crystal & space group & system & theory & remark & result & lab value \\
\hline
a-Zr0.6Al0.4O1.8/GaN heterojunction & - & - & r2SCAN with hybrid band edges & a learned potential made the glass; this method failed a lab check: barrier for electrons & electron barrier 1.67 eV & - \\
francium gold iodide Fr3AuI6 & Immm & - & r2SCAN+rVV10 & - & mean Bader basin volume (Fr) 45.2 Å³; mean Bader basin volume (Au) 27.9 Å³; mean Bader basin volume (I) 51.4 Å³ & - \\
NiMnO2F2 (010) surface & P2/c & terminated by 2 F, with Ni beneath & r2SCAN+U & - & moment within spheres of topmost atoms (Ni) 1.65 μB; moment within spheres of topmost atoms (Mn) 2.55 μB & - \\
lithium iridium tin germanide LiIr2SnGe2 & P63/mmc & - & r²SCAN & - & density 11.47 g/cm³; energy above competing phases 34 meV/atom; cohesive energy 4.84 eV/atom; states at Fermi level 0.28 per eV per atom & - \\
LaCu2Ga5 & Immm & - & r²SCAN & - & nearest neighbours (Cu–Ga) 2.38 Å; nearest neighbours (La–Cu) 3.25 Å & - \\
sodium lithium strontium oxide Na3LiSr2O4 & Cm & (100) biaxial strain, ε = -1% & MACE-MPA-0+D3(BJ) (machine-learned potential) & - & energy relative to the unstrained cell 1.131 meV/atom; mean in-plane stress, positive in tension -1.267 GPa & - \\
lanthanum nickel telluride La7Ni2Te2 & Imm2 & - & r²SCAN & - & net spin moment (with spin-orbit coupling) 0.08 μB per formula unit & - \\
BaCo(SO4)2 & P-1 & - & r2SCAN+U & - & energy above hull 19 meV/atom; density 3.85 g/cm³ & - \\
La2RhGe & Amm2 & - & r²SCAN & - & elastic constant (C11) 89.4 GPa; elastic constant (C12) 48.1 GPa; elastic constant (C13) 53.7 GPa; elastic constant (C22) 102 GPa; elastic constant (C23) 70.4 GPa; elastic constant (C33) 71.7 GPa & - \\
Zr3NiRhPdAl3 & P-6 & - & r²SCAN & - & resistivity times mean free path along worst axis 111 ×10⁻¹⁶ Ω m² & - \\
Zr-Ni-Ir-In compound ZrNiIrIn & F-43m & - & r²SCAN & - & colour CIELAB (L*) 71; colour CIELAB (a*) 0.00; colour CIELAB (b*) -6; colour CIELAB (C*) 6 & - \\
Zr-Cu-In-Ga compound ZrCuInGa & Pmmm & - & r²SCAN & - & permittivity at 633 nm (ε1) 9.1; permittivity at 633 nm (ε2) 18 & - \\
titanium tin platinum selenide TiSnPtSe6 & P312 & P = 2 GPa & SCAN+rVV10 & doubtful: the gap is so narrow that the bands may be crossed or inverted & computed smallest direct gap 0.254 eV & - \\
alpha-zinc borate phosphate & - & for T = 300 K & r²SCAN & - & lattice thermal conductivity (a) 1.8 W/(m K); lattice thermal conductivity (b) 1.4 W/(m K); lattice thermal conductivity (c) 2.0 W/(m K) & - \\
pekovite (SrSi2B2O8) & - & - & r²SCAN & - & formation energy -3.0 eV/atom & - \\
Ga4AlSb5 & R3m & holes & HSE06 + SOC & - & highest power factor over relaxation time (with a coefficient of at least 100 microvolt per K, 900 K) 20 ×10¹⁰ W/(m K² s) & - \\
V-Rh-Ir compound VRhIr2 & Amm2 & - & r²SCAN & - & states at the Fermi level per eV per atom of its element (V 3d) 0.31; states at the Fermi level per eV per atom of its element (Rh 4d) 0.42; states at the Fermi level per eV per atom of its element (Ir 5d) 0.36 & - \\
Mo-Ni-Ir compound MoNi8Ir2 & P-1 & - & r²SCAN & - & states at Fermi level with spin-orbit coupling 1.06 per eV per atom & - \\
cubic La2O3 & Ia-3 & Mg on La's site, site 8a at 0 0 0 & r2SCAN with HSE06 band edges & - & zero phonon line (electron capture at charge 0) 3.93 eV; relaxation energy (electron capture at charge 0) 1.41 eV; mean phonon energy (electron capture at charge 0) 47 meV; lower bound on the Huang Rhys factor (electron capture at charge 0) 29.8; emission peak if radiative (electron capture at charge 0) 2.53 eV & - \\
CsCl-type yttrium monophosphide & - & - & r²SCAN & - & density of states within about 0.2 eV of the Fermi level 0.334 states/eV per atom & - \\
AgCuGa2Te2Se2 & C2 & vanadium-for-Cu substitution, at the chemical potential limit most favorable to the defect & r2SCAN+rVV10 with HSE06 band edges & further charges may be stable & formation energy with Fermi level in mid gap 1.22 eV & - \\
magnesium tantalum nitride Mg2TaN3 & C2/c & for T = 300 K & r²SCAN & - & median free path (heat carriers) 180 nm; median speed (heat carriers) 3.6 km/s; median lifetime (heat carriers) 44 ps & - \\
Ga0.896In0.104Se & P-6m2 & configurationally random alloy & HSE & - & computed band gap with spin-orbit coupling 1.73 eV; computed gap bowing 0.29 eV & - \\
La2YCo2B2N3 & I4/mmm & - & r²SCAN & - & reflectance (450 nm) 36 %; reflectance (550 nm) 40 %; reflectance (633 nm) 41 %; reflectance (650 nm) 41 % & - \\
lanthanum indium oxide La3InO6 & P21/c & - & r²SCAN & - & density 6.66 g/cm³; energy above competing phases 73 meV/atom; cohesive energy 6.28 eV/atom & - \\
thallium tin sulfide Tl2SnS3 & C2/m & cell and ions relaxed in r2SCAN+rVV10 & G0W0@r2SCAN, plus r2SCAN's shift by spin-orbit coupling & - & computed least direct gap 1.85 eV & band gap = 1.44 eV (monoclinic) \\
SrSF & Cmce & hole transport & HSE06 + SOC & - & Seebeck coefficient at 900 K (doping 1e+18 per cm³) 644 μV/K; Seebeck coefficient at 900 K (doping 1e+19 per cm³) 446 μV/K; Seebeck coefficient at 900 K (doping 1e+20 per cm³) 248 μV/K; Seebeck coefficient at 900 K (doping 1e+21 per cm³) 67 μV/K & - \\
Ag2Al2Te3Se & C2 & F on Se's site & r2SCAN+rVV10 with HSE06 band edges & - & transition level above valence band (+1/-1) 1.01 eV; transition level below conduction band (+1/-1) 1.06 eV & - \\
dicalcium cuprate & Immm & As-for-O substitution (AsO) (next to 1 Cu), 1 of 15 replaced & r²SCAN & - & density of states within about 0.4 eV of the Fermi level 0.226 states/eV per atom & - \\
TmTl(110) [Pm-3m] on a GeS(001) [Pnma] substrate & - & - & r2SCAN+rVV10 with HSE06 band edges & this method failed a lab check: a barrier's change between two metals on one substrate; 4f levels left out & electron barrier 0.789 eV; hole barrier 0.899 eV & - \\
Y6B & Cmcm & - & r²SCAN & - & net magnetic moment 0.0 μB/atom & - \\
Tm4O4(BO3)Cl & P21/c & N on O's site, site 4e at 0.27 0.11 0.96, in the growth that favours it most & r2SCAN with HSE06 band edges & - & formation energy with Fermi level at valence band top (charge +1) 1.23 eV; formation energy with Fermi level at valence band top (charge 0) 2.51 eV; formation energy with Fermi level at valence band top (charge -1) 4.93 eV & - \\